formula	symmetry	case	theory	remark	result
AgIn2PSe2	I-4m2, no. 119	point defect Sr_{Ag}	r2SCAN+rVV10 with HSE06 band edges	-	transition level above valence band (+1/0) 0.85 eV; transition level below conduction band (+1/0) 0.01 eV
MgCoGe2O6	P-1, no. 2	at T = 300 K	r2SCAN+U	-	cubic forces at classical thermal displacements percent of harmonic 15; four phonon percent of heat carrying phonons scattering 4; tunnelling percent of conductivity 4
MgGa8Al2	P-1, no. 2	-	r2SCAN	-	resistivity times mean free path along worst axis 9.66 ×10⁻¹⁶ Ω m²
ordered MgTe0.5Se0.5	Cm, no. 8	point defect Se_{i}	r2SCAN+rVV10 with HSE06 band edges	-	zero phonon line (hole capture at charge -1) 2.22 eV; relaxation energy (hole capture at charge -1) 1.07 eV; emission peak if radiative (hole capture at charge -1) 1.15 eV; emission width at 300 K (hole capture at charge -1) 0.56 eV
C10H15NO3	P21, no. 4	-	r2SCAN+rVV10 shifted to the HSE06 gap	-	refractive index at 589 nm (at 12° from a) 1.61; refractive index at 589 nm (at 21° from c) 1.67; refractive index at 589 nm (along b) 1.69
Zr2PdAu3	P4mm, no. 99	-	HSE06	-	lowest optical phonon at the zone centre (negative if imaginary) 66.54 cm⁻¹
C26H28CoF2N4O10	P-1, no. 2	-	r2SCAN+rVV10	-	calculated band gap 1.89 eV
Y8As3Se5	R-3m	-	r2SCAN	-	interband ε2 (3 eV) 3.9; interband ε2 (5 eV) 8.0
MoCr4Pt	F-43m, no. 216	-	r2SCAN	metallic, and in good metals electrons carry most of the heat	longitudinal sound speed 5.56 km/s; transverse sound speed 3.02 km/s; mean sound speed 3.37 km/s; Debye temperature 430 K; minimum lattice thermal conductivity 1.2 W/(m K)
CsMgPuF6	Imma	-	HSE06	-	calculated least direct gap 4.00 eV
Mg2Ir5AlP2	P4/mbm, no. 127	193Ir Mössbauer effect	r2SCAN	-	mean isomer shift against Ir metal -0.48 mm/s
SrSc2Se4	Cmcm	-	r2SCAN and r2SCAN+rVV10	-	static dielectric constant 21.6
La5Ga2Ge5	C2/m, no. 12	-	r2SCAN	-	unscreened plasma energy of free electrons 2.11 eV; least unscreened plasma energy over polarisations 1.96 eV; lowest plasmon 13.32 eV; sunlight absorbed by an opaque piece 47 %; daylight through a 10 nm film 25 %; width of hyperbolic range 0.00 eV
SrAu2Ga2	P4/nmm	-	r2SCAN	-	plasma energy 5.2 eV; root mean square Fermi speed 0.75 ×10⁶ m/s; coupling weighted logarithmic mean phonon energy 6.6 meV; coupling weighted root mean square phonon energy 10 meV; lambda times mean square phonon energy 70 meV²; phonon energy below which half of lambda lies 5.9 meV
LaYRhGe	Amm2, no. 38	-	r2SCAN	-	unscreened plasma energy of free electrons 2.82 eV; least unscreened plasma energy over polarisations 2.32 eV; lowest plasmon 12.36 eV; sunlight absorbed by an opaque piece 51 %; daylight through a 10 nm film 27 %; width of hyperbolic range 0.00 eV
AgBSe2	P-1, no. 2	mobile holes (h⁺)	HSE06 + spin-orbit coupling	-	highest power factor over relaxation time (300 K) 8.0 ×10¹⁰ W/(m K² s); highest power factor over relaxation time (600 K) 22 ×10¹⁰ W/(m K² s); highest power factor over relaxation time (900 K) 35 ×10¹⁰ W/(m K² s)
Am2Pd3AuSi4	P-4m2, no. 115	-	r2SCAN	-	mean Bader charge (Am) 1.37 e; mean Bader charge (Pd) -0.69 e; mean Bader charge (Au) -0.95 e; mean Bader charge (Si) 0.08 e
AuAlSe2(101)	P42/m, no. 84	Se termination above AlSe	r2SCAN+rVV10	-	filled surface states above valence top 0.21 eV; empty surface states below conduction bottom 0.23 eV; tensile surface stress averaged over directions 0.3 N/m
NbPd2Ag	P4/mmm, no. 123	-	r2SCAN	-	unscreened plasma energy of free electrons 5.94 eV; least unscreened plasma energy over polarisations 5.39 eV; lowest plasmon 9.81 eV; plasmonic quality −ε1/ε2 at 633 nm 0.27; sunlight absorbed by an opaque piece 35 %; daylight through a 10 nm film 27 %
CePtAl	Pnma, no. 62	-	r2SCAN	-	reflectance (450 nm) 50 %; reflectance (550 nm) 52 %; reflectance (633 nm) 55 %; reflectance (650 nm) 55 %
Al4CON2	I-42m, no. 121	at T = 300 K	r2SCAN	-	lattice thermal conductivity within one 100 nm grain (a) 47 W/(m K); lattice thermal conductivity within one 100 nm grain (b) 47 W/(m K); lattice thermal conductivity within one 100 nm grain (c) 44 W/(m K)
La6In2N	-	(111)-oriented slab, film thickness ~12 Å, plane indexed on the ordered lattice, Fe replacing the outermost In atoms	vdW-DF	doubtful	work function 2.07 eV
RbNaZnSe2	I-4m2, no. 119	-	PBEsol	-	lowest optical phonon at the zone centre (negative if imaginary) 53.12 cm⁻¹; mean electronic relative permittivity 5.456; mean lattice thermal conductivity at 300 K 0.608 W/(m K); lattice thermal conductivity across the c axis at 300 K 0.696 W/(m K); lattice thermal conductivity along the c axis at 300 K 0.434 W/(m K); mean lattice thermal conductivity at 300 K with a single isotope of each element 0.609 W/(m K)
chalcopyrite copper indium ditelluride	-	(110)-plane biaxial strain: -1.5%	BEEF-vdW	-	lowest optical phonon at the zone centre (negative if imaginary) 43.63 cm⁻¹